1. MgCd$_2$WO$_6$ (R3, No. 146), under 5 GPa pressure: MACE-MPA-0+D3(BJ) (machine-learned potential) volume 12 Å³/atom
2. Zr3C (R-3m): PBEsol net moment 0.0 μB/atom
3. Ba4BiTe3 (Pm-3m): r2SCAN+rVV10 electrons per atom (filled shells, Ba 5p) 6.0, band centre from the Fermi level (filled shells, Ba 5p) -12.96 eV, electrons per atom (filled shells, Bi 6s) 1.9, band centre from the Fermi level (filled shells, Bi 6s) -9.44 eV, electrons per atom (filled shells, Bi 6p) 4.5, band centre from the Fermi level (filled shells, Bi 6p) -0.64 eV
4. In$_4$GaNAs$_4$ (I-4, No. 82): r²SCAN energy of formation -0.3 eV/atom